L12 MgAg$_3$ [Pm-3m, No. 221] by DFT (r2SCAN) → conventional cell volume (4 atoms) 69.76 Å³
triclinic K$_2$Cu$_3$(SeO$_3$)$_4$ [P-1, No. 2] by DFT (r2SCAN) → conventional cell volume (21 atoms) 337.3 Å³